Q: What does r2SCAN meta-GGA give for In<sub>2</sub>Pd<sub>2</sub>Mg<sub>3</sub> in R-3m, no. 166?
A: The field gradient Vzz (Pd) is 3.85 ×10²¹ V/m², the field gradient's asymmetry (Pd) is 0.00, the quadrupole coupling size (Pd) is 61.5 MHz, the highest NQR line (Pd) is 18.4 MHz, the field gradient Vzz (In) is 14.6 ×10²¹ V/m² and the field gradient's asymmetry (In) is 0.00.

Q: What does r2SCAN meta-GGA give for IrRhTi<sub>2</sub> in Cmcm, no. 63?
A: The unscreened plasma energy of free electrons is 2.40 eV, the least unscreened plasma energy over polarisations is 1.34 eV, the lowest plasmon is 12.34 eV, the sunlight absorbed by an opaque piece is 44 %, the daylight through a 10 nm film is 19 % and the width of hyperbolic range is 0.00 eV.

Q: What does HSE06 hybrid DFT give for Se on As's site next to Sn on Ga's site in zinc-blende GaAs in F-43m (remark: shallow levels aren't counted)?
A: The highest stable charge is 2 e and the lowest stable charge is 0 e.

Task: estimate the r2SCAN+U result for Cu<sub>3</sub>Nd<sub>2</sub>O<sub>6</sub> in C2/m, no. 12 (remark: 4f moments left out).
Answer: magnetic moment 0.00 μB per atom

Task: estimate the r2SCAN meta-GGA result for AlGa<sub>4</sub>InSb<sub>6</sub> in P3m1, no. 156.
Answer: lowest optical phonon at the zone centre (negative if imaginary) 27.89 cm⁻¹

Q: What does r2SCAN meta-GGA give for Ca2MnAlS5 in Cmc21?
A: The field gradient Vzz (Mn) is -3.51 ×10²¹ V/m², the field gradient's asymmetry (Mn) is 0.77, the quadrupole coupling size (Mn) is 28.0 MHz, the highest NQR line (Mn) is 7.70 MHz, the field gradient Vzz (Al) is -1.44 ×10²¹ V/m² and the field gradient's asymmetry (Al) is 0.81.

Q: What does r2SCAN+rVV10 give for NiInZrTe3 in P21/m?
A: The quadrupole coupling size (In) is 63.0 MHz, the highest NQR line (In) is 10.2 MHz, the field gradient Vzz (Zr) is -2.51 ×10²¹ V/m², the field gradient's asymmetry (Zr) is 0.02, the quadrupole coupling size (Zr) is 10.7 MHz and the highest NQR line (Zr) is 3.20 MHz.

Q: What does r2SCAN meta-GGA give for NaScSi2O6 in C2/c (at 300 K)?
A: The lattice thermal conductivity is 4.9 W/(m K), the isotopically pure lattice thermal conductivity is 4.9 W/(m K), the lattice thermal conductivity in 100 nm grains is 3.8 W/(m K), the lattice thermal diffusivity is 2.0 mm²/s, the isochoric heat capacity is 2.44 MJ/(m³ K) and the heat capacity weighted anharmonic linewidth percent of frequency is 2.1.

Q: What does r2SCAN meta-GGA give for Ni<sub>6</sub>B<sub>2</sub>P in Immm, no. 71?
A: The unscreened plasma energy of free electrons is 3.57 eV, the least unscreened plasma energy over polarisations is 3.19 eV, the lowest plasmon is 21.78 eV, the plasmonic quality −ε1/ε2 at 633 nm is 0.16, the sunlight absorbed by an opaque piece is 39 % and the daylight through a 10 nm film is 27 %.

Q: What does r2SCAN meta-GGA give for MoTaN<sub>2</sub> in Pmm2, no. 25 (ordered, space group Pmm2, 17% unlike pairs)?
A: The volume is 10.4 Å³ per atom.

Task: estimate the r2SCAN+SOC result for Ge-site Ni (NiGe) (site 2 of 2) in TaGe<sub>2</sub> in P6<sub>2</sub>22, no. 180 (16.7% Ni doping).
Answer: density of states within about 0.4 eV of the Fermi level 0.556 states/eV per atom

Q: What does r2SCAN meta-GGA give for GaSrGe in P6<sub>3</sub>/mmc, no. 194?
A: The volume is 24.9 Å³ per atom.

Q: What does r2SCAN+rVV10 give for Si<sub>0.167</sub>B<sub>0.833</sub>:H glass (28 at.% H, mass density 1.875 g cm⁻³) (remark: a learned potential made the glass)?
A: The Young's modulus is 129.119 GPa, the mean coordination is 5.654, the mean bond length is 1.849 Å, the formation energy is 0.110 eV/atom and the pressure is 1.055 GPa.

Q: What does r2SCAN with spin–orbit coupling give for n-type conduction in laitakarite (Bi<sub>4</sub>Se<sub>3</sub>) (remark: The undoped crystal's own electrons and holes change the coefficient by 10 μV/K or more up to 10²⁰ per cm³ at 300 K, up to 10²¹ at 600 K and up to 10²¹ at 900 K, and the second set's often at heavier doping and lower temperature too. Those values hang on the overlap, and on giving electrons and holes the same relaxation time. r2SCAN can close a real gap. HSE06 gives these bands no gap)?
A: The Seebeck coefficient at 600 K (doping 1e+18 per cm³) is -75 μV/K, the Seebeck coefficient at 600 K (doping 1e+19 per cm³) is -76 μV/K, the Seebeck coefficient at 600 K (doping 1e+20 per cm³) is -78 μV/K and the Seebeck coefficient at 600 K (doping 1e+21 per cm³) is -46 μV/K.

Task: estimate the r2SCAN+rVV10 result for Cs<sub>4</sub>OI<sub>2</sub> in I4/mmm, no. 139.
Answer: electron effective mass 0.38 electron masses

Q: What does r2SCAN meta-GGA give for In<sub>3</sub>AgPt<sub>12</sub> in P4/mmm, no. 123?
A: The volume is 16.1 Å³ per atom.

Q: What does r2SCAN+rVV10 give for In–Sn–S glass (11 at.% In, 7 at.% Sn and 82 at.% S) (remark: a learned potential made the glass)?
A: The density is 3.06 g/cm³.

Q: What does r2SCAN meta-GGA give for PdTa in Pmma, no. 51 (remark: without LO-TO splitting)?
A: The highest zone-center phonon is 197 cm⁻¹.

Q: What does r2SCAN meta-GGA give for Al<sub>8</sub>Ti in I4/mmm, no. 139?
A: The elastic constant (C11) is 120 GPa, the elastic constant (C12) is 76.0 GPa, the elastic constant (C13) is 90.0 GPa, the elastic constant (C33) is 137 GPa, the elastic constant (C44) is 34.8 GPa and the elastic constant (C66) is 12.3 GPa.

Q: What does r2SCAN meta-GGA give for Ag6AsPO8 in R3?
A: The density is 6.495 g/cm³, the mean distance to the nearest neighbour is 1.860 Å, the lattice constant a is 8.592 Å, the lattice constant c is 10.57 Å, the mean distance from P to its 4 nearest neighbours is 1.552 Å and the mean distance from As to its 4 nearest neighbours is 1.709 Å.

Q: What does r2SCAN+rVV10 give for the Ba<sub>4</sub>Si<sub>3</sub>Br<sub>2</sub>(100) surface in P2<sub>1</sub>/c, no. 14 (Br termination above Br, from the bulk band edges)?
A: The surface ionization energy is 3.88 eV.

Task: estimate the HSE06 hybrid DFT result for UMgF<sub>6</sub> in Fm-3m, no. 225.
Answer: sizes of the largest moments within atomic spheres (U) 1.67 μB

Q: What does r2SCAN+rVV10 give for Fr2SnAs2 in Ibam?
A: The energy above hull is 0.0 meV/atom, the density is 5.83 g/cm³ and the formation energy with spin-orbit coupling is -0.551 eV/atom.

Q: What does r2SCAN meta-GGA give for CaPdSeO6 in P312 (remark: signs depend on the cell's orientation)?
A: The electrons' part of the Pockels coefficient (r22) is -2.23 pm/V and the electrons' part of the Pockels coefficient (r41) is 0.00 pm/V.